First-principles data

Compound & Space group & Theory & Result \\
\hline
cubic KNaSe & F4̄3m & PBEsol+D3 & unit cell volume 372.2 Å³; number of formula units Z 4 \\
triclinic Cu₃Ag₁₇ & P1 & r2SCAN meta-GGA & unit cell volume (Z = 1) 329.4 Å³; volume per atom 16.47 Å³ \\
orthorhombic CoB (cobalt monoboride) & Cmcm & r²SCAN+rVV10 & unit cell volume 60.67 Å³; number of formula units Z 4 \\
layered perovskite Sr2RuO4 & I4/mmm & CHGNet 0.3.0 (machine-learned potential) & unit cell volume (Z = 2) 197.0 Å³; volume per atom 14.07 Å³ \\
cubic SrCaSn₂O₆ & Fm3̄m & DFT (PBEsol) & unit cell volume 525.7 Å³; number of formula units Z 4 \\
Sc2ZrNiCu2Al3 & Amm2 & DFT (PBEsol) & unit cell volume (Z = 2) 287.2 Å³; volume per atom 15.96 Å³ \\
rock salt boron monophosphide & - & DFT (PBE) & unit cell volume (8 atoms) 80.48 Å³ \\
Au2WS4 & P-42m & PET-OMat-S+D3(BJ) (machine-learned potential) & unit cell volume 169.8 Å³; number of atoms in the cell 7 \\
rhombohedral Ca₄FeO₅ & R3̄m & r²SCAN+U+rVV10 & unit cell volume (hexagonal axes, Z = 6) 768.0 Å³; volume per atom 12.80 Å³ \\
BaAgGa6 & P4/mmm & PET-OMat-S (machine-learned potential) & unit cell volume 176.0 Å³; number of formula units Z 1; volume per atom 21.99 Å³ \\
cubic MnBiO₃ & Pm3̄m & DFT (PBEsol) & unit cell volume 56.86 Å³; number of formula units Z 1 \\
orthorhombic SrGaAsTe & Cmc2₁ & r2SCAN meta-GGA & unit cell volume (16 atoms) 483.8 Å³ \\
orthorhombic Ag₂AsSe₃ & Imm2 & r²SCAN+rVV10 & unit cell volume 302.0 Å³; number of formula units Z 2 \\
Pd3Sn2P2 & R-3m & r²SCAN+rVV10 & unit cell volume (hexagonal axes, Z = 3) 381.4 Å³ \\
cubic BaSrMgReO₆ & F4̄3m & PET-OMat-S (machine-learned potential) & unit cell volume (Z = 4) 527.9 Å³ \\
orthorhombic Cs₂PbO₃ & Cmcm & r²SCAN+rVV10 & unit cell volume (Z = 4) 529.9 Å³ \\
orthorhombic ZrTa₂Ti₃Sn₃ & Amm2 & PET-MAD-S 1.6 (machine-learned potential) & unit cell volume (18 atoms) 352.4 Å³ \\
trigonal Ga₄Se₃S & P3m1 & rev-vdW-DF2 & unit cell volume 193.6 Å³; number of formula units Z 1 \\
cubic Ru₅Cu₃ & Im3̄m & SevenNet-0 (machine-learned potential) & unit cell volume 213.2 Å³; number of formula units Z 2 \\
monoclinic BaSeS & Cc & DFT (PBE) & unit cell volume (12 atoms) 385.8 Å³ \\
B2 NiTi & Pm3̄m & DFT (PBEsol) & unit cell volume (2 atoms) 26.13 Å³ \\
monoclinic Sc₃Ti₅N₅ & C2/m & r2SCAN meta-GGA & unit cell volume 646.9 Å³; number of atoms in the cell 52 \\
hexagonal Mg₃Ir₂In₃ & P6̄2m & r2SCAN meta-GGA & unit cell volume (Z = 1) 150.9 Å³; volume per atom 18.86 Å³ \\
orthorhombic LaScSe₃ & Pnma & mBEEF & unit cell volume (Z = 4) 526.4 Å³; volume per atom 26.32 Å³ \\
orthorhombic YInS₃ & P2₁2₁2₁ & r2SCAN meta-GGA & unit cell volume (20 atoms) 442.6 Å³ \\
tetragonal Zr₂MnSi₂ & P4/mbm & r2SCAN meta-GGA & unit cell volume 170.7 Å³; number of atoms in the cell 10 \\
tetragonal Mn₂HTeBr & I4mm & r²SCAN+rVV10 & unit cell volume 215.3 Å³; number of formula units Z 2 \\
tetragonal ThIrSi₃ & I4mm & r2SCAN meta-GGA & unit cell volume (Z = 2) 177.1 Å³ \\
monoclinic La₂Ni₂Si₂C & C2/m & r2SCAN meta-GGA & unit cell volume 255.6 Å³; number of atoms in the cell 14 \\
B1 sodium iodide & - & DFT (PBEsol) & unit cell volume (8 atoms) 261.2 Å³; volume per atom 32.65 Å³ \\
rhombohedral Tl₆TeO₁₂ & R3̄ & r2SCAN meta-GGA & unit cell volume (hexagonal axes, Z = 3) 777.5 Å³ \\
monoclinic Pd₇B₄ & P2₁/c & r2SCAN meta-GGA & unit cell volume 546.0 Å³; number of formula units Z 4 \\